Simulation summary

Tl2O in R-3m by r²SCAN+rVV10 shifted to the HSE06 gap -> ordinary refractive index at 589 nm 2.89, index of refraction for c-polarized light (589 nm) 2.95